Calculated properties

When GaInPt (space group #216) is calculated with PET-OMAD-S (machine-learned potential), the volume of the unit cell (Z = 4) is 235.3 Å³ and the volume per atom is 19.61 Å³.

When O3-CoNaO2 is calculated with MACE-MPA-0+D3(BJ) (machine-learned potential), the unit cell volume (hexagonal axes, 12 atoms) is 115.4 Å³.

When TiZrO4 (space group #119) is calculated with LDA, the volume of the conventional unit cell (12 atoms) is 150.3 Å³.

We ran PET-OMat-S (machine-learned potential) on AuSn (space group Pnma) and found that its cell volume is 181.7 Å³ and its number of formula units Z is 4.